Calculated properties

| Crystal | Symmetry | System | lab value | Theory | Remark | Result |
|---|---|---|---|---|---|---|
| HfSnO4 | I-4m2 | - | - | r²SCAN | - | Hf c-axis RMS displacement at 298 K 0.059 Å; rms vibrational amplitude of hafnium in a direction perpendicular to c at 298 K 0.060 Å; Sn c-axis RMS displacement at 298 K 0.059 Å; rms vibrational amplitude of tin in a direction perpendicular to c at 298 K 0.060 Å; O c-axis RMS displacement at 298 K 0.072 Å; rms vibrational amplitude of oxygen in a direction perpendicular to c at 298 K 0.090 Å |
| AlAs0.3125Sb0.6875/In0.5625Ga0.4375As0.75Sb0.25 on In0.5625Al0.4375As(001) | - | - | - | HSE06+SOC | - | conduction-band offset (In0.5625Ga0.4375As0.75Sb0.25 minus AlAs0.3125Sb0.6875) -0.827 eV; valence-band offset (AlAs0.3125Sb0.6875 minus In0.5625Ga0.4375As0.75Sb0.25) -0.157 eV; calculated bandgap of AlAs0.3125Sb0.6875 1.352 eV; calculated bandgap of In0.5625Ga0.4375As0.75Sb0.25 0.368 eV |
| Rb6ZrF12 | R-3 | - | - | r²SCAN | - | volume per atom 22.2 Å³/atom |
| Tl2CoPuCe6 | #225 | - | - | r²SCAN | - | minimum Ce–Pu interatomic distance 2.45 Å; minimum Ce–Co interatomic distance 2.65 Å; minimum Ce–Tl interatomic distance 3.61 Å |
| PtNiAs2 | #164 | - | - | SevenNet-0 (machine-learned potential) | - | B_0 141 GPa |
| Be6SrON4 | #15 | - | - | r²SCAN | - | density-of-states mass of conduction electrons 0.98 m₀; electron effective density of states (Nc) at 300 K 2.4e+19 per cm³; energy of the next conduction band above the lowest one 0.00 eV; hole effective mass 1.2 m₀; effective hole mass for density of states calculations 2.7 m₀; effective density of states in the valence band at 300 K 1.1e+20 per cm³ |
| Cu6As4S9 | #1 | - | - | r²SCAN | - | average Bader volume of Cu 13.5 Å^3; average Bader volume of As 19.7 Å^3; average Bader volume of S 22.3 Å^3 |
| URh5Zn2 | I4/mmm | - | - | r²SCAN | - | Drude plasma energy ħΩ_p 2.38 eV; RMS Fermi velocity 2.57 ×10⁵ m/s; product of resistivity and mean free path 24.6 ×10⁻¹⁶ Ω m²; minimum unscreened plasma frequency 1.55 eV; largest principal plasma frequency 2.70 eV; figure of merit ρλ along the optimal transport axis 19.1 ×10⁻¹⁶ Ω m² |
| Mn2LaSrO6 | #121 | - | - | r2SCAN+U | - | minimum Mn–O interatomic distance 1.94 Å; minimum La–O interatomic distance 2.53 Å; minimum Sr–O interatomic distance 2.59 Å |
| As2SeS2 | #14 | - | As2SeS2 (amorphous): optical gap = 1.79 eV (298 K, photon energy where absorption coefficient is about 8 cm-1, optical transmission) | r2SCAN+rVV10 | - | calculated bandgap energy 1.93 eV |
| Mg2C3 | #12 | (2 0 -1) facet, C-terminated, with Mg, C and Mg beneath | - | r²SCAN | - | change in distance of the outermost C atoms from the slab midplane on relaxation -0.02 Å |
| Bi6RhBa2 | #164 | - | - | r2SCAN+rVV10 | - | L* 82; CIELAB a* (+ red, − green) 1; yellowness (b*) 5; CIELAB chroma 5 |
| C38H22 | #14 | pressure: 0.5 GPa | - | TASK | - | calculated bandgap energy 1.52 eV |
| LiNbO2 | P63/mmc | +1% biaxial strain in the (10-10) plane | - | r²SCAN | - | lowest zone-centre optic mode frequency (negative when imaginary) 65.58 cm-1; mean clamped-ion dielectric constant 8.250; directionally averaged long-wavelength refractive index 2.872 |
| ZnMg6O7 | #166 | - | - | PBEsol | - | heat of formation -2.62 eV per atom |
| zinc-blende GaP | - | Te_{P}-Te_{P} | - | HSE06 | the host may rearrange around Te_P–Te_P(0) | pairing energy for E_F at the CBM (positive means attraction) 0.26 eV; pairing energy for neutral defects (positive means attraction) 0.26 eV |
| EuCe2Si2S8 | #9 | - | - | r²SCAN | - | energy offset ΔE to the next same-spin valence band 0.00 eV; energy spacing ΔE between the α- and β-spin valence-band tops 2.19 eV |
| KBi4F13 | I-4 | - | - | r²SCAN | - | in-plane (ab) electron effective mass 5.2 m₀; effective electron mass in the c direction 0.94 m₀ |
| Co7In | Fm-3m | - | - | LDA | - | spin polarization ratio near the Fermi energy -75.05 %; largest local magnetic moment (spin contribution) 1.684 μ_B |
| PtSr4 | #64 | - | - | r2SCAN+rVV10 | - | volume per atom 45.1 Å³/atom |
| NbZr2C3 | #62 | - | - | r²SCAN | - | heat of formation -0.89 eV per atom |
| PaNiRh2 | P4/mmm | - | - | r²SCAN | - | average QTAIM charge of Pa 1.52 e; average QTAIM charge of Ni -0.22 e; average QTAIM charge of Rh -0.65 e |
| NbS | I41md | - | - | r²SCAN | - | heat of formation -1.09 eV per atom |
| Cu3Y | #59 | - | - | r²SCAN | - | L* 83; CIELAB a* (+ red, − green) 2; yellowness (b*) 12; CIELAB chroma 12 |
| Mn3CrP4 | #6 | - | - | r²SCAN | - | shear modulus G 73 GPa |
| Sc8C5 | C2/m | - | - | r²SCAN | - | heat of formation -0.55 eV per atom |
| Mo3VNb2 | #123 | - | - | r²SCAN | - | spectral extent of optical hyperbolicity 0.00 eV; average imaginary part of the interband relative permittivity (800–2500 nm) 35 |
| CoTiO3 | R-3 | - | - | r2SCAN+D4 | the highest polar mode's | zone-center transverse-optic mode frequency ω_TO 674 cm-1 |
| CsRuS2O8 | #12 | - | - | r²SCAN | - | energy above the convex hull 0.0 meV atom⁻¹; atomization energy per atom 4.47 eV per atom; calculated density 3.86 g cm⁻³ |
| MnTeS4 | #10 | - | - | r2SCAN+rVV10 | - | stiffness coefficient c11 122 GPa; stiffness coefficient c12 25.1 GPa; stiffness coefficient c13 16.8 GPa; stiffness coefficient c22 128 GPa; stiffness coefficient c23 13.1 GPa; stiffness coefficient c33 29.4 GPa |
| CuMgTiP3O12 | #161 | - | - | r²SCAN | - | minimum P–O interatomic distance 1.51 Å; minimum Ti–O interatomic distance 1.86 Å; minimum Cu–O interatomic distance 1.91 Å; minimum Mg–O interatomic distance 2.09 Å |
| LaIr2Al2 | I4/mmm | - | - | vdW-DF3-opt2 | - | density of states N(E) averaged over approximately E_F ± 0.2 eV 0.517 states/eV per atom |